When Sc₃Ru₃GeP₂(0001) (P6̄2m, #189) (terminated by Ru₃P₂ over Sc₃Ge) is calculated with DFT (r2SCAN), the vacuum work function is 4.90 eV.